* tetragonal ThRb₂I₅Cl in I4mm: r²SCAN+rVV10 volume per atom 44.2 Å³ per atom